{"formula": "monoclinic Pt3Rb8O8", "sg": "C2/m", "xc": "r²SCAN+rVV10", "mean Bader charge (Rb) [e]": 0.83, "mean Bader charge (Pt) [e]": 0.61, "mean Bader charge (O) [e]": -1.06}
{"formula": "tetragonal Ni3CrCa2P4", "sg": "P-4m2", "xc": "DFT-r2SCAN", "mean Bader charge (Ca) [e]": 1.39, "mean Bader charge (Cr) [e]": 0.85, "mean Bader charge (Ni) [e]": -0.08, "mean Bader charge (P) [e]": -0.85}
{"formula": "tetragonal Rh2LaSi2", "sg": "I4/mmm", "xc": "DFT-r2SCAN", "mean Bader charge (La) [e]": 1.56, "mean Bader charge (Rh) [e]": -0.96, "mean Bader charge (Si) [e]": 0.18}
{"formula": "triclinic Bi24B2O39", "sg": "P1", "xc": "DFT-r2SCAN", "mean Bader charge (Bi) [e]": 1.87, "mean Bader charge (B) [e]": 2.41, "mean Bader charge (O) [e]": -1.28}
{"formula": "Na3CoO3", "sg": "P-1", "xc": "r²SCAN+U", "mean Bader charge (Na) [e]": 0.86, "mean Bader charge (Co) [e]": 1.48, "mean Bader charge (O) [e]": -1.35}
{"formula": "triclinic C8H22N8NiO10", "sg": "P-1", "xc": "r²SCAN+rVV10", "mean Bader charge (Ni) [e]": 1.39, "mean Bader charge (C) [e]": 1.29, "mean Bader charge (O) [e]": -1.27, "mean Bader charge (N) [e]": -1.07, "mean Bader charge (H) [e]": 0.44}
{"formula": "monoclinic SnZrO4", "sg": "C2/c", "xc": "DFT-r2SCAN", "mean Bader charge (Zr) [e]": 2.72, "mean Bader charge (Sn) [e]": 2.58, "mean Bader charge (O) [e]": -1.32}
{"formula": "orthorhombic NaP", "sg": "P212121", "xc": "DFT-r2SCAN", "mean Bader charge (Na) [e]": 0.83, "mean Bader charge (P) [e]": -0.83}
{"formula": "V5NiRh4", "sg": "Pmmm", "xc": "DFT-r2SCAN", "mean Bader charge (V) [e]": 1.01, "mean Bader charge (Ni) [e]": -0.75, "mean Bader charge (Rh) [e]": -1.08}
{"formula": "monoclinic Co19Si8B4", "sg": "C2", "xc": "DFT-r2SCAN", "mean Bader charge (Co) [e]": -0.14, "mean Bader charge (Si) [e]": 0.47, "mean Bader charge (B) [e]": -0.29}
{"formula": "rhombohedral In4Pd2Mg", "sg": "R-3m", "xc": "DFT-r2SCAN", "mean Bader charge (Mg) [e]": 1.46, "mean Bader charge (Pd) [e]": -1.15, "mean Bader charge (In) [e]": 0.21}
{"formula": "monoclinic RuRb2Cl4F2", "sg": "C2/m", "xc": "r²SCAN+rVV10", "mean Bader charge (Rb) [e]": 0.88, "mean Bader charge (Ru) [e]": 1.71, "mean Bader charge (Cl) [e]": -0.55, "mean Bader charge (F) [e]": -0.64}
{"formula": "orthorhombic SnKRb2Br5", "sg": "Cmc21", "xc": "r²SCAN+rVV10", "mean Bader charge (Rb) [e]": 0.86, "mean Bader charge (K) [e]": 0.84, "mean Bader charge (Sn) [e]": 1.16, "mean Bader charge (Br) [e]": -0.74}
{"formula": "C7H8ClNO", "sg": "P21/c", "xc": "r²SCAN+rVV10", "mean Bader charge (C) [e]": 0.28, "mean Bader charge (H) [e]": 0.17, "mean Bader charge (O) [e]": -1.19, "mean Bader charge (N) [e]": -1.37, "mean Bader charge (Cl) [e]": -0.77}
{"formula": "monoclinic PaAgNa2Se4", "sg": "P2/m", "xc": "r²SCAN+rVV10", "mean Bader charge (Na) [e]": 0.85, "mean Bader charge (Ag) [e]": 0.41, "mean Bader charge (Pa) [e]": 2.17, "mean Bader charge (Se) [e]": -1.07}
{"formula": "tetragonal Pt12Pd3Ru", "sg": "P4/mmm", "xc": "DFT-r2SCAN", "mean Bader charge (Ru) [e]": 0.59, "mean Bader charge (Pd) [e]": 0.18, "mean Bader charge (Pt) [e]": -0.09}
{"formula": "rhombohedral Cu3AgS3", "sg": "R-3", "xc": "DFT-r2SCAN", "mean Bader charge (Ag) [e]": 0.55, "mean Bader charge (Cu) [e]": 0.59, "mean Bader charge (S) [e]": -0.77}
{"formula": "tetragonal AuAgHf4", "sg": "P4/mmm", "xc": "DFT-r2SCAN", "mean Bader charge (Ag) [e]": -1.19, "mean Bader charge (Au) [e]": -1.50}
{"formula": "orthorhombic Fe2AlO5B", "sg": "Pbam", "xc": "r²SCAN+U", "mean Bader charge (Fe) [e]": 1.46, "mean Bader charge (Al) [e]": 2.59, "mean Bader charge (B) [e]": 2.41, "mean Bader charge (O) [e]": -1.58}
{"formula": "monoclinic Ba3H2As4O14", "sg": "C2/c", "xc": "DFT-r2SCAN", "mean Bader charge (Ba) [e]": 1.70, "mean Bader charge (H) [e]": 0.65, "mean Bader charge (As) [e]": 2.78, "mean Bader charge (O) [e]": -1.25}
{"formula": "orthorhombic TlLiNa2Br4", "sg": "Cmcm", "xc": "r²SCAN+rVV10", "mean Bader charge (Na) [e]": 0.87, "mean Bader charge (Li) [e]": 0.89, "mean Bader charge (Tl) [e]": 0.70, "mean Bader charge (Br) [e]": -0.84}
{"formula": "La3Pd3Ag", "sg": "C2/m", "xc": "DFT-r2SCAN", "mean Bader charge (La) [e]": 1.41, "mean Bader charge (Pd) [e]": -1.24, "mean Bader charge (Ag) [e]": -0.51}
{"formula": "monoclinic TiInMgCl6", "sg": "Cc", "xc": "r²SCAN+U+rVV10", "mean Bader charge (Mg) [e]": 1.74, "mean Bader charge (In) [e]": 0.86, "mean Bader charge (Ti) [e]": 1.93, "mean Bader charge (Cl) [e]": -0.75}
{"formula": "hexagonal Sn2PtSc6", "sg": "P-62m", "xc": "DFT-r2SCAN", "mean Bader charge (Sc) [e]": 1.37, "mean Bader charge (Pt) [e]": -3.51, "mean Bader charge (Sn) [e]": -2.36}